{"formula": "rhombohedral tin telluride", "xc": "HSE", "unit-cell volume (hexagonal axes) [Å³]": 194.6, "number of atoms in the cell": 6}
{"formula": "PbSi3GeC5", "sg": "R3m", "xc": "GFN1-xTB (tight binding)", "unit-cell volume (hexagonal axes, 30 atoms) [Å³]": 375.2, "volume per atom [Å³]": 12.51}
{"formula": "NaTmF4", "sg": "P4/nbm", "xc": "r²SCAN", "unit-cell volume (12 atoms) [Å³]": 151.1}
{"formula": "tetragonal Rb2AuI", "sg": "P4/mmm, #123", "xc": "r²SCAN", "unit-cell volume (4 atoms) [Å³]": 156.9, "volume per atom [Å³]": 39.22}
{"formula": "tetragonal WIr2Ti", "sg": "P4/mmm, #123", "xc": "PET-MAD-S 1.6 (machine-learned potential)", "unit-cell volume (Z = 1) [Å³]": 59.93, "volume per atom [Å³]": 14.98}
{"formula": "orthorhombic Ta3W2N5", "sg": "Amm2, #38", "xc": "r²SCAN", "unit-cell volume (20 atoms) [Å³]": 210.4, "volume per atom [Å³]": 10.52}
{"formula": "orthorhombic Ca4BiTe2Br", "sg": "Cmme, #67", "xc": "GGA-PBEsol", "unit-cell volume [Å³]": 994.9, "number of atoms in the cell": 32}
{"formula": "tetragonal MgZr2Pt9", "sg": "P4/mmm, #123", "xc": "EAM (force field)", "unit-cell volume (12 atoms) [Å³]": 202.6}
{"formula": "rhombohedral La2Ga2Te", "sg": "R-3m, #166", "xc": "r2SCAN+rVV10", "unit-cell volume (hexagonal axes) [Å³]": 417.0, "number of formula units Z": 3}
{"formula": "rhombohedral Zr6ON3", "sg": "R3, #146", "xc": "MACE-MPA-0 (machine-learned potential)", "unit-cell volume (hexagonal axes, 30 atoms) [Å³]": 439.4}
{"formula": "monoclinic Hf2Zr2Se7Te", "sg": "Cm, #8", "xc": "rVV10", "unit-cell volume [Å³]": 640.1, "number of formula units Z": 2, "volume per atom [Å³]": 26.67}
{"formula": "cubic Cr2Ru", "sg": "Fd-3m, #227", "xc": "r²SCAN", "unit-cell volume [Å³]": 288.4, "number of atoms in the cell": 24}